Computed values

Formula & Symmetry & Theory & Remark & Total magnetic moment [μB/formula unit] \\
\hline
NiTa2O6 & P4_2/mnm, No. 136 & rSCAN & other calculations of this phase find no net moment & 2.04 \\